DFT results

## potassium sodium beryllium fluoride (KNaBe2F6) [C2/m]
DFT-r2SCAN results
net magnetic moment per formula unit: 0.00 μB

## nickel digermanide [Cmce]
DFT-r2SCAN results
net magnetic moment per formula unit: 0.00 μB

## magnesium gadolinium germanide (MgGd2Ge2) [P4/mbm]
PBE+U results
net magnetic moment per formula unit: 0.00 μB

## cesium yttrium zinc telluride (CsYZnTe3) [Cmcm]
r2SCAN+rVV10 results
net magnetic moment per formula unit: 0.00 μB

## barium chromium sulfide (BaCr10S16) [P-1]
DFT-r2SCAN results
net magnetic moment per formula unit: 0.00 μB

## copper molybdenum oxide (Cu2MoO6) [P-1]
DFT-r2SCAN results
net magnetic moment per formula unit: 0.00 μB

## Zr2N2Se [P-3m1]
r2SCAN+rVV10 results
net magnetic moment per formula unit: 0.00 μB

## Ba2GdInTe5 [Cmc21]
PBE+U results
remark: other calculations of this phase find no net moment
net magnetic moment per formula unit: 7.00 μB

## TaAuBe intermetallic [Pnma]
DFT-r2SCAN results
net magnetic moment per formula unit: 0.00 μB

## rubidium chromium sulfide (Rb4CrS4) [P42/nmc]
r2SCAN+rVV10 results
net magnetic moment per formula unit: 2.00 μB

## lanthanum lead oxide (La2PbO) [R-3m]
DFT-HSE06 results
net magnetic moment per formula unit: 0.00 μB

## sodium molybdenum indium fluoride (NaMoIn2F6) [P4/mmm]
DFT (LDA) results
remark: another spin order may be lower
net magnetic moment per formula unit: 3.0 μB

## langasite-type Sr3Fe3TaSi2O14
DFT-HSE06 results
remark: the magnetic order is undecided
net magnetic moment per formula unit: 5.00 μB

## Fe4Co3Pd intermetallic [P4/mmm]
LAK results
remark: another spin order may be lower
net magnetic moment per formula unit: 17.68 μB

## TaCoNi2Al4 intermetallic [P4/mmm]
DFT-r2SCAN results
remark: another spin order may be lower
net magnetic moment per formula unit: 1.27 μB

## lanthanum tin nitride (La3SnN2) [P63/mmc]
DFT-r2SCAN results
net magnetic moment per formula unit: 0.00 μB

## silver zinc chloride (Ag2ZnCl6) [C222]
r2SCAN+rVV10 results
net magnetic moment per formula unit: 0.00 μB

## IrCo3 intermetallic [P-6m2]
DFT-r2SCAN results
net magnetic moment per formula unit: 6.13 μB

## CsNiWCl6 [P-6m2]
r2SCAN+U+rVV10 results
net magnetic moment per formula unit: 0.00 μB

## Rb2OsBrCl6 [P-1]
r2SCAN+rVV10 results
net magnetic moment per formula unit: 0.00 μB

## potassium vanadium bromide (KV2Br6) [P-31m]
DFT-PBEsol results
remark: another spin order may be lower
net magnetic moment per formula unit: 5.00 μB

## potassium europium titanium oxide (KEuTi2O6) [Cm]
DFT-r2SCAN results
net magnetic moment per formula unit: 6.0 μB

## magnesium iron beryllium hydride (MgFeBeH6) [P4/n]
DFT-r2SCAN results
net magnetic moment per formula unit: 0.00 μB

## LaCuGa3 [I4mm]
DFT-r2SCAN results
net magnetic moment per formula unit: 0.00 μB

## FePt2Hg [P4/mmm]
r2SCAN+rVV10 results
remark: other calculations of this phase find no net moment
net magnetic moment per formula unit: 3.98 μB

## V2CH [P-3m1]
DFT-r2SCAN results
net magnetic moment per formula unit: 0.00 μB

## FeCu2Zn4 intermetallic [I4/mmm]
DFT-r2SCAN results
remark: another spin order may be lower
net magnetic moment per formula unit: 2.53 μB

## scandium tantalum phosphide (ScTaP2) [P63/mmc]
DFT-r2SCAN results
net magnetic moment per formula unit: 0.00 μB

## GdCrTeO6 [P-31c]
r2SCAN+U results
net magnetic moment per formula unit: 0.00 μB

## CsCr2F6 [Fd-3m]
DFT-PBE results
net magnetic moment per formula unit: 7.00 μB

## manganese vanadium oxide (MnV5O12) [P1]
r2SCAN+U results
net magnetic moment per formula unit: 8.00 μB

## ThAsSe [P4/nmm]
r2SCAN+rVV10 results
net magnetic moment per formula unit: 0.00 μB